Formula  Symmetry  System  measured  Theory  Result
Zr<sub>3</sub>Fe<sub>2</sub>Cu<sub>2</sub>P<sub>4</sub> (zirconium iron copper phosphide)  P-3m1  -  -  r²SCAN  ⟨q<sub>Bader</sub>⟩(Zr) 1.67 e; ⟨q<sub>Bader</sub>⟩(Fe) 0.37 e; ⟨q<sub>Bader</sub>⟩(Cu) -0.34 e; ⟨q<sub>Bader</sub>⟩(P) -1.26 e
Bi<sub>2</sub>O<sub>3</sub> (bismuth oxide)  Pbcn  -  Bi2O3 (P21/c): refractive index = 2.45 (at 589 nm)  r2SCAN shifted to the HSE06 gap with spin–orbit coupling  refractive index n<sub>a</sub> at 589 nm 2.38; index of refraction for b-polarized light (589 nm) 2.61; refractive index for 589 nm light polarised parallel to the c-axis 2.61
Ba-Zn-Ga compound Ba<sub>5</sub>ZnGa<sub>2</sub>  I4/mcm  -  -  r²SCAN  net spin moment 0.02 μ_B/atom
Cu3NbSeS3  R3m  holes  -  HSE06 with spin–orbit coupling  thermopower at 900 K for a doping level of 1e+18 cm⁻³ 722 μV K⁻¹; thermopower at 900 K for a doping level of 1e+19 cm⁻³ 524 μV K⁻¹; thermopower at 900 K for a doping level of 1e+20 cm⁻³ 330 μV K⁻¹; thermopower at 900 K for a doping level of 1e+21 cm⁻³ 154 μV K⁻¹
Na2MgSnTe4  I-42m  -  -  r2SCAN+rVV10  net spin moment 0.00 μ_B/atom
NiTcF<sub>6</sub> (nickel technetium fluoride)  R-3  -  -  r2SCAN+U  net spin moment 0.12 μ_B/atom
SiH<sub>4</sub>Te  Amm2  -  -  r2SCAN+rVV10  formation energy 0.00 eV atom⁻¹
MoPt<sub>2</sub>Si<sub>3</sub> (molybdenum platinum silicide)  Pmc2<sub>1</sub>  -  -  r²SCAN  DOS(E<sub>F</sub>) (with SOC) 0.19 per eV per atom
Hf3O3N2  Cm  S on N's site, site 2a at 0.62 0 0.69  -  HSE06  trap level E<sub>t</sub> − E<sub>v</sub> (2−/+) 4.04 eV; trap depth E<sub>c</sub> − E<sub>t</sub> (2−/+) 0.39 eV
SrZrO3  Pnma  holes  -  r2SCAN with spin–orbit coupling  thermopower at 300 K for a doping level of 1e+18 cm⁻³ 798 μV K⁻¹; thermopower at 300 K for a doping level of 1e+19 cm⁻³ 600 μV K⁻¹; thermopower at 300 K for a doping level of 1e+20 cm⁻³ 402 μV K⁻¹; thermopower at 300 K for a doping level of 1e+21 cm⁻³ 206 μV K⁻¹
Ca<sub>3</sub>Sn<sub>2</sub>O<sub>7</sub> (calcium tin oxide)  Cmc2<sub>1</sub>  (010) surface plane, 4 O termination above 3 O  -  r²SCAN  Δz of surface O (positive away from the slab center) -0.18 Å
Ba-Mg-Al compound BaMg<sub>6</sub>Al<sub>2</sub>  P4/mmm  -  -  r2SCAN+SOC  near-Fermi-level density of states (DOS, window half-width ≈ 0.4 eV) 0.388 states/eV per atom